Simulation summary

## VF4 (space group P21/c), (31-1) surface, ending in F (out of V2F2) over 2 F, F, V2F (out of V2F2) and F
r2SCAN+U+rVV10 results
surface energy: 0.3 J m-2

## HfTe2 (0001) on hexagonal ZnS (0001)A
r2SCAN+rVV10 results
remark: this method failed a lab check: work of separation
W_sep: 0.218 J m-2

## Ca2PtGe2Si (space group #69)
r2SCAN meta-GGA results
calculated bandgap: 0.0 eV

## CuCr2Se4 (space group #227)
r2SCAN meta-GGA results
unscreened plasma frequency: 2.01 eV
RMS Fermi velocity: 2.96 ×10⁵ m/s
bulk resistivity × electron mean free path: 40.8 ×10⁻¹⁶ Ω m²
spin polarisation of the current: 7 %

## Ag4Sb3S8 (space group R-3m)
r2SCAN meta-GGA results
CIELAB lightness L*: 62
a*: 1
CIE 1976 b* coordinate: -6
C* (CIELAB color): 6

## BaSrCaAg (space group P4mm)
r2SCAN meta-GGA results
cohesive energy: 2.31 eV per atom
density ρ: 3.75 g/cm^3

## NaSrIrH6 (space group #216)
r2SCAN with spin–orbit coupling results
spin-orbit split-off energy: 0.58 eV
spin-orbit-induced spin splitting in the valence band: 34 meV
energy separation of the spin-split conduction bands: 5 meV
coefficient α of the linear-in-k spin splitting in the conduction band: 0.14 eV Å

## BaPd2GeSb (space group P4/nmm)
r2SCAN meta-GGA results
hyperbolic bandwidth: 0.00 eV
mean ε2 over 800–2500 nm (interband only, no Drude term): 30